Calculations on Y2RuF2 in I4/mmm with PBEsol+DMFT yield a Sommerfeld parameter γ of 2.230 mJ/(mol K²).